First-principles data

compound & space group & theory & remark & result \\
\hline
FeY6Sb2 & P-62m, #189 & r²SCAN+rVV10 & - & conventional cell volume (9 atoms) 244.8 Å³ \\
Pb7Sn & Pmm2, #25 & MACE-MPA-0 (machine-learned potential) & - & conventional cell volume (Z = 1) 333.4 Å³ \\
Al2B4N5As & P3m1, #156 & PBE+D3(BJ) & - & conventional cell volume 127.6 Å³; number of atoms in the cell 12; volume per atom 10.64 Å³ \\
SrAgP & P63/mmc & GGA-PBEsol & - & conventional cell volume (Z = 2) 135.1 Å³; volume per atom 22.51 Å³ \\
Al2LuSi2 & P-3m1, #164 & GGA-PBEsol & - & conventional cell volume (Z = 1) 94.45 Å³ \\
CaS & P6_3/mmc, #194 & r²SCAN & - & conventional cell volume (Z = 2) 93.60 Å³ \\
Pt8Mn & I4/mmm, #139 & HSEsol & doubtful & conventional cell volume 265.4 Å³; number of formula units Z 2; volume per atom 14.74 Å³ \\
ZrNiGe & Pnma & PET-OMAD-S (machine-learned potential) & - & conventional cell volume 182.6 Å³; number of atoms in the cell 12; volume per atom 15.22 Å³ \\
ScP2 & P6/mmm, #191 & WC & - & conventional cell volume 48.77 Å³; number of formula units Z 1 \\
C14H24Pb2 & C2/m & r²SCAN+D3(BJ) & - & conventional cell volume (Z = 2) 867.1 Å³; volume per atom 10.84 Å³ \\
Be6CdS7 & R3m, #160 & HISS & - & conventional cell volume (hexagonal axes, 42 atoms) 652.4 Å³; volume per atom 15.53 Å³ \\
ordered Cs0.5Rb0.5S & Imm2, #44 & GAM & - & conventional cell volume 331.3 Å³; number of atoms in the cell 8 \\
C12H10Cl2HgN2O4 & P-1, #2 & PET-OMat-S+D3(BJ) (machine-learned potential) & - & conventional cell volume 350.3 Å³; number of atoms in the cell 31; volume per atom 11.30 Å³ \\
Zr33Pd8N30 & P-1, #2 & r²SCAN & - & conventional cell volume 911.6 Å³; number of formula units Z 1 \\
Au3PdScHf & Imm2, #44 & TM & - & conventional cell volume 421.9 Å³; number of formula units Z 4; volume per atom 17.58 Å³ \\
Mg2WMo & P4mm & GGA-PBEsol & - & conventional cell volume 72.17 Å³; number of atoms in the cell 4 \\
Rh2MnTa & P4/mmm, #123 & GGA-PBEsol & - & conventional cell volume 55.58 Å³; number of atoms in the cell 4 \\
Cr2FeNaO8 & C2/m, #12 & r²SCAN & - & conventional cell volume (24 atoms) 319.0 Å³ \\
PtBiSe & P2_13, #198 & r²SCAN & - & conventional cell volume (12 atoms) 275.2 Å³ \\
Pd3LiSr3 & Cmcm, #63 & r²SCAN & - & conventional cell volume (28 atoms) 709.9 Å³; volume per atom 25.35 Å³ \\
NiMn3N & Pm-3m, #221 & PET-OMat-S (machine-learned potential) & - & conventional cell volume 56.72 Å³; number of atoms in the cell 5 \\
LuHBr2 & P63/mmc & BEEF-vdW & - & conventional cell volume 183.3 Å³; number of formula units Z 2; volume per atom 22.92 Å³ \\
NbTaHf2Te8 & C2/m, #12 & rev-vdW-DF2 & - & conventional cell volume (24 atoms) 669.2 Å³ \\
Zn4Cd2S3Te3 & Cm, #8 & r²SCAN & - & conventional cell volume 617.8 Å³; number of formula units Z 2 \\